Computed values

Within r2SCAN, Ni6SiSb (P4/mmm) is found to have a phonon-limited resistivity at 300 K along the best direction in r2SCAN of 20.21 μΩ cm.
Within r2SCAN, LiPt2Be (P4/mmm) is found to have a phonon-limited resistivity at 300 K along the best direction in r2SCAN of 3.36 μΩ cm, a ratio of the highest to the lowest resistivity by direction in r2SCAN of 1, a phonon-limited resistivity at 77 K by Ziman's formula in r2SCAN of 0.49 μΩ cm, a rise of the phonon-limited resistivity with temperature at 300 K in r2SCAN of 0.394 % per K, a Drude lifetime of the electrons at 300 K in r2SCAN of 25.2 fs and a plasma energy in r2SCAN of 7.59 eV.
Nb4ZnGaC2 (P-6m2) was studied in r2SCAN, where its phonon-limited resistivity at 300 K along the best direction in r2SCAN equals 31.44 μΩ cm.
rock-salt ScSe (Fm-3m) was studied in r2SCAN, where its phonon-limited resistivity at 300 K along the best direction in r2SCAN equals 66.51 μΩ cm, its ratio of the highest to the lowest resistivity by direction in r2SCAN equals 1, its phonon-limited resistivity at 77 K by Ziman's formula in r2SCAN equals 14.53 μΩ cm, its rise of the phonon-limited resistivity with temperature at 300 K in r2SCAN equals 0.342 % per K, its Drude lifetime of the electrons at 300 K in r2SCAN equals 2.0 fs and its plasma energy in r2SCAN equals 6.01 eV.